Nd2Te3 (space group Pnma) / r2SCAN+rVV10 / conventional cell volume: 650.0 Å³ / number of atoms in the cell: 20